Al4FeMo in F222, No. 22 was studied in DFT (r2SCAN), where its unit-cell volume equals 345.6 Å³ and its number of formula units Z equals 4.
Within SevenNet-0+D3(BJ) (machine-learned potential), Al2GaInN4 in P-42m, No. 111 is found to have a unit-cell volume of 95.67 Å³ and a number of formula units Z of 1.
Bi4V2O11 in P21/c was studied in DFT (r2SCAN), where its unit-cell volume (Z = 2) equals 491.3 Å³.
AgFeO2 in Pna21 was studied in r2SCAN+U, where its unit-cell volume (Z = 4) equals 222.6 Å³ and its volume per atom equals 13.91 Å³.
Within MACE-MPA-0 (machine-learned potential), SnCdO3 in C2/m, No. 12 is found to have a unit-cell volume (20 atoms) of 281.7 Å³ and a volume per atom of 14.08 Å³.
Within revPBE+U+D3(BJ)-ATM, ZnMg3O4 in R-3m, No. 166 is found to have a unit-cell volume (hexagonal axes) of 227.1 Å³ and a number of formula units Z of 3.
Within DFT (r2SCAN), Ga2Co3Mn in P-3m1, No. 164 is found to have a unit-cell volume (12 atoms) of 139.3 Å³.
AgAsSe2 in R-3m, No. 166 was studied in PET-OMat-S (machine-learned potential), where its unit-cell volume (hexagonal axes) equals 262.1 Å³ and its number of formula units Z equals 3.
Pt6MoNb in P4/mmm, No. 123 was studied in MACE-MPA-0 (machine-learned potential), where its unit-cell volume equals 126.8 Å³ and its number of formula units Z equals 1.
α′-InAg3 was studied in PET-OMat-S (machine-learned potential), where its unit-cell volume equals 76.00 Å³ and its number of formula units Z equals 1.
hcp In was studied in SCAN, where its unit-cell volume (2 atoms) equals 51.92 Å³.
GdSF in P4/nmm, No. 129 was studied in DFT (r2SCAN), where its unit-cell volume (Z = 2) equals 100.9 Å³.
cubic NiP2 in Pa-3, No. 205 was studied in DFT (PBEsol), where its unit-cell volume equals 157.1 Å³ and its number of formula units Z equals 4.
Within DFT (r2SCAN), Ga4InAlPd2La2 in Pmm2, No. 25 is found to have a unit-cell volume of 208.1 Å³ and a number of formula units Z of 1.
Within PET-OMAD-S (machine-learned potential), W2Ta in I4/mmm, No. 139 is found to have a unit-cell volume (Z = 2) of 97.74 Å³.
Ba2TiO4 in C2/m was studied in DFT (PBEsol), where its unit-cell volume (28 atoms) equals 481.6 Å³.